According to r²SCAN, Cu5 La1 P3 (Cmcm) has a Vzz(La) of 4.60 ×10²¹ V/m², an EFG asymmetry parameter η at the La site of 0.32, an absolute value of eQV_zz/h at the lanthanum nucleus of 22.9 MHz and a La NQR frequency ν_NQR (highest line) of 4.85 MHz.

At the r²SCAN level, Al1 La2 Pt9 (Cmmm) shows a Vzz(La) of 15.2 ×10²¹ V/m², an EFG asymmetry parameter η at the La site of 0.11, an absolute value of eQV_zz/h at the lanthanum nucleus of 75.7 MHz, a La NQR frequency ν_NQR (highest line) of 16.2 MHz, a Vzz(Al) of 3.43 ×10²¹ V/m² and an EFG asymmetry parameter η at the Al site of 0.36.

At the r²SCAN level, ordered LaNi2In0.5Ga0.5 (P-3m1) shows a Vzz(La) of -6.29 ×10²¹ V/m², an EFG asymmetry parameter η at the La site of 0.00, an absolute value of eQV_zz/h at the lanthanum nucleus of 31.3 MHz, a La NQR frequency ν_NQR (highest line) of 6.71 MHz, a Vzz(In) of 20.0 ×10²¹ V/m² and an EFG asymmetry parameter η at the In site of 0.00.

At the r²SCAN level, Y2CuGe2 (C2/m) shows a Vzz(Cu) of 1.21 ×10²¹ V/m², an EFG asymmetry parameter η at the Cu site of 0.11, an absolute value of eQV_zz/h at the copper nucleus of 6.42 MHz and a Cu NQR frequency ν_NQR (highest line) of 3.21 MHz.

At the r²SCAN level, Ca1 La1 Pd2 Zn2 (P-3m1) shows a Vzz(Zn) of 8.42 ×10²¹ V/m², an EFG asymmetry parameter η at the Zn site of 0.00, an absolute value of eQV_zz/h at the zinc nucleus of 24.8 MHz and a Zn NQR frequency ν_NQR (highest line) of 7.45 MHz.

At the r²SCAN level, Sb5 Ti10 Zn1 (I422) shows a Vzz(Zn) of 4.98 ×10²¹ V/m², an EFG asymmetry parameter η at the Zn site of 0.00, an absolute value of eQV_zz/h at the zinc nucleus of 14.7 MHz and a Zn NQR frequency ν_NQR (highest line) of 4.40 MHz.

At the r²SCAN level, K1 Li1 O3 Zn2 (P4_2/mnm) shows a Vzz(K) of -0.61 ×10²¹ V/m², an EFG asymmetry parameter η at the K site of 0.34, an absolute value of eQV_zz/h at the potassium nucleus of 0.895 MHz, a K NQR frequency ν_NQR (highest line) of 0.456 MHz, a Vzz(Li) of 0.147 ×10²¹ V/m² and an EFG asymmetry parameter η at the Li site of 0.54.

At the r²SCAN level, Cu1 Ga2 La1 Rh1 (I-4m2) shows a Vzz(La) of -5.39 ×10²¹ V/m², an EFG asymmetry parameter η at the La site of 0.00, an absolute value of eQV_zz/h at the lanthanum nucleus of 26.8 MHz, a La NQR frequency ν_NQR (highest line) of 5.75 MHz, a Vzz(Cu) of 1.16 ×10²¹ V/m² and an EFG asymmetry parameter η at the Cu site of 0.00.

At the r²SCAN level, Ag4 Al3 Mg1 Sr2 (P-4m2) shows a Vzz(Sr) of 1.60 ×10²¹ V/m², an EFG asymmetry parameter η at the Sr site of 0.29, an absolute value of eQV_zz/h at the strontium nucleus of 11.8 MHz, a Sr NQR frequency ν_NQR (highest line) of 1.95 MHz, a Vzz(Mg) of 0.79 ×10²¹ V/m² and an EFG asymmetry parameter η at the Mg site of 0.00.

According to r²SCAN, ScTaIr6 (P4/mmm) has a Vzz(Sc) of 0.69 ×10²¹ V/m², an EFG asymmetry parameter η at the Sc site of 0.00, an absolute value of eQV_zz/h at the scandium nucleus of 3.66 MHz, a Sc NQR frequency ν_NQR (highest line) of 0.785 MHz, a Vzz(Ta) of -2.93 ×10²¹ V/m² and an EFG asymmetry parameter η at the Ta site of 0.00.

At the r²SCAN level, PdAgGa4 (Fddd) shows a Vzz(Pd) of 4.13 ×10²¹ V/m², an EFG asymmetry parameter η at the Pd site of 0.00, an absolute value of eQV_zz/h at the palladium nucleus of 65.9 MHz, a Pd NQR frequency ν_NQR (highest line) of 19.8 MHz, a Vzz(Ag) of 6.94 ×10²¹ V/m² and an EFG asymmetry parameter η at the Ag site of 0.13.

At the r2SCAN+U level, Na3Cu(CO3)(PO4) (P21/m) shows a Vzz(Cu) of -18.6 ×10²¹ V/m², an EFG asymmetry parameter η at the Cu site of 0.47, an absolute value of eQV_zz/h at the copper nucleus of 98.8 MHz, a Cu NQR frequency ν_NQR (highest line) of 51.2 MHz, a Vzz(C) of 3.01 ×10²¹ V/m² and an EFG asymmetry parameter η at the C site of 0.20.

According to r²SCAN, C2 Eu1 K1 O6 (C2/c) has a Vzz(K) of -0.71 ×10²¹ V/m², an EFG asymmetry parameter η at the K site of 0.58, an absolute value of eQV_zz/h at the potassium nucleus of 1.04 MHz, a K NQR frequency ν_NQR (highest line) of 0.549 MHz, a Vzz(C) of 2.91 ×10²¹ V/m² and an EFG asymmetry parameter η at the C site of 0.28.

According to r²SCAN, Mo1 Ta1 Ti3 (C2/m) has a Vzz(Ta) of 8.78 ×10²¹ V/m², an EFG asymmetry parameter η at the Ta site of 0.16, an absolute value of eQV_zz/h at the tantalum nucleus of 673 MHz, a Ta NQR frequency ν_NQR (highest line) of 144 MHz, a Vzz(Mo) of 6.03 ×10²¹ V/m² and an EFG asymmetry parameter η at the Mo site of 0.06.

According to r²SCAN, Ni4 Pt4 W1 (I4/mmm) has a Vzz(W) of -13.2 ×10²¹ V/m², an EFG asymmetry parameter η at the W site of 0.00 and an EFG asymmetry parameter η at the Ni site of 0.86.

At the r²SCAN level, LaPd2In5 (Immm) shows a Vzz(La) of 11.5 ×10²¹ V/m², an EFG asymmetry parameter η at the La site of 0.04, an absolute value of eQV_zz/h at the lanthanum nucleus of 57.5 MHz, a La NQR frequency ν_NQR (highest line) of 12.3 MHz, a Vzz(Pd) of 0.96 ×10²¹ V/m² and an EFG asymmetry parameter η at the Pd site of 0.23.

At the r²SCAN level, Mo2 P3 (P-6m2) shows a Vzz(Mo) of -5.98 ×10²¹ V/m², an EFG asymmetry parameter η at the Mo site of 0.00, an absolute value of eQV_zz/h at the molybdenum nucleus of 3.18 MHz and a Mo NQR frequency ν_NQR (highest line) of 0.954 MHz.

According to r2SCAN+U, Mg1 O4 Ti2 (I4_1/a) has a Vzz(Mg) of 0.25 ×10²¹ V/m², an EFG asymmetry parameter η at the Mg site of 0.11, an absolute value of eQV_zz/h at the magnesium nucleus of 1.19 MHz, a Mg NQR frequency ν_NQR (highest line) of 0.357 MHz, a Vzz(Ti) of 3.79 ×10²¹ V/m² and an EFG asymmetry parameter η at the Ti site of 0.08.

At the r²SCAN level, Ba2In2O5 (I-42m) shows a Vzz(Ba) of 7.92 ×10²¹ V/m², an EFG asymmetry parameter η at the Ba site of 0.13, an absolute value of eQV_zz/h at the barium nucleus of 45.2 MHz, a Ba NQR frequency ν_NQR (highest line) of 22.7 MHz, a Vzz(In) of 12.1 ×10²¹ V/m² and an EFG asymmetry parameter η at the In site of 0.97.

According to r²SCAN, NbAgGa2 (P4/mmm) has a Vzz(Nb) of -0.02 ×10²¹ V/m², a Vzz(Ag) of 9.62 ×10²¹ V/m², an EFG asymmetry parameter η at the Ag site of 0.00, a Vzz(Ga) of 9.42 ×10²¹ V/m², an EFG asymmetry parameter η at the Ga site of 0.42 and an absolute value of eQV_zz/h at the gallium nucleus of 38.9 MHz.

According to r²SCAN, Li5 Pd6 Sc1 (Cmmm) has a Vzz(Sc) of 0.30 ×10²¹ V/m², an EFG asymmetry parameter η at the Sc site of 0.28, an absolute value of eQV_zz/h at the scandium nucleus of 1.59 MHz and a Sc NQR frequency ν_NQR (highest line) of 0.337 MHz.

At the r2SCAN+rVV10 level, Fe1 Pu1 Rb1 Se3 (P2_1/m) shows a Vzz(Rb) of -2.61 ×10²¹ V/m², an EFG asymmetry parameter η at the Rb site of 0.24, an absolute value of eQV_zz/h at the rubidium nucleus of 8.42 MHz, a Rb NQR frequency ν_NQR (highest line) of 4.25 MHz, a Vzz(Fe) of -6.06 ×10²¹ V/m² and an EFG asymmetry parameter η at the Fe site of 0.71.

According to r²SCAN, Cd2 Ga1 Pt1 (P6_3/mmc) has a Vzz(Cd) of -3.84 ×10²¹ V/m², an EFG asymmetry parameter η at the Cd site of 0.00, a Vzz(Ga) of 14.5 ×10²¹ V/m², an EFG asymmetry parameter η at the Ga site of 0.00, an absolute value of eQV_zz/h at the gallium nucleus of 59.9 MHz and a Ga NQR frequency ν_NQR (highest line) of 30.0 MHz.

At the r²SCAN level, Mn1 Nb2 Si3 (P6_3/mmc) shows a Vzz(Nb) of -2.69 ×10²¹ V/m², an EFG asymmetry parameter η at the Nb site of 0.00, an absolute value of eQV_zz/h at the niobium nucleus of 20.8 MHz, a Nb NQR frequency ν_NQR (highest line) of 3.46 MHz, a Vzz(Mn) of -4.28 ×10²¹ V/m² and an EFG asymmetry parameter η at the Mn site of 0.00.

At the r²SCAN level, Zr5Nb2 (I4/mmm) shows a Vzz(Nb) of 5.87 ×10²¹ V/m², an EFG asymmetry parameter η at the Nb site of 0.00, an absolute value of eQV_zz/h at the niobium nucleus of 45.4 MHz and a Nb NQR frequency ν_NQR (highest line) of 7.56 MHz.

According to r²SCAN, In1 Mg1 Mn1 S4 (Imma) has a Vzz(Mg) of -0.41 ×10²¹ V/m², an EFG asymmetry parameter η at the Mg site of 0.26, an absolute value of eQV_zz/h at the magnesium nucleus of 1.99 MHz, a Mg NQR frequency ν_NQR (highest line) of 0.589 MHz, a Vzz(Mn) of 1.06 ×10²¹ V/m² and an EFG asymmetry parameter η at the Mn site of 0.51.

According to r²SCAN, As4 Ca1 Sc1 Y2 (P2/m) has a Vzz(Ca) of -0.05 ×10²¹ V/m², an EFG asymmetry parameter η at the Ca site of 0.37, an absolute value of eQV_zz/h at the calcium nucleus of 0.051 MHz, a Ca NQR frequency ν_NQR (highest line) of 0.011 MHz, a Vzz(Sc) of -0.29 ×10²¹ V/m² and an EFG asymmetry parameter η at the Sc site of 0.03.

At the r²SCAN level, Ba2 Ge4 Ni1 Zn3 (P-4m2) shows a Vzz(Ba) of -2.27 ×10²¹ V/m², an EFG asymmetry parameter η at the Ba site of 0.19, an absolute value of eQV_zz/h at the barium nucleus of 13.0 MHz, a Ba NQR frequency ν_NQR (highest line) of 6.53 MHz and a Vzz(Ni) of -0.03 ×10²¹ V/m².

According to r²SCAN, Sc4Rh2AuIn (R-3m) has a Vzz(Rh) of 0.76 ×10²¹ V/m², an EFG asymmetry parameter η at the Rh site of 0.00, a Vzz(In) of -2.56 ×10²¹ V/m², an EFG asymmetry parameter η at the In site of 0.00, an absolute value of eQV_zz/h at the indium nucleus of 47.7 MHz and an In NQR frequency ν_NQR (highest line) of 7.96 MHz.

At the r²SCAN level, monoclinic ErO(OH) shows a Vzz(H) of 4.50 ×10²¹ V/m², an EFG asymmetry parameter η at the H site of 0.00, an absolute value of eQV_zz/h at the hydrogen nucleus of 0.311 MHz and a H NQR frequency ν_NQR (highest line) of 0.233 MHz.

At the r2SCAN+rVV10 level, C7H16ClN3SSn (P-1) shows a Vzz(Sn) of -36.2 ×10²¹ V/m², an EFG asymmetry parameter η at the Sn site of 0.60, a Vzz(S) of 17.3 ×10²¹ V/m², an EFG asymmetry parameter η at the S site of 0.83, an absolute value of eQV_zz/h at the sulfur nucleus of 29.0 MHz and a S NQR frequency ν_NQR (highest line) of 16.1 MHz.

According to r2SCAN+rVV10, Br8 K3 Mg1 Tl3 (R-3m) has a Vzz(K) of 1.20 ×10²¹ V/m², an EFG asymmetry parameter η at the K site of 0.54, an absolute value of eQV_zz/h at the potassium nucleus of 1.75 MHz, a K NQR frequency ν_NQR (highest line) of 0.916 MHz, a Vzz(Tl) of 6.54 ×10²¹ V/m² and an EFG asymmetry parameter η at the Tl site of 0.63.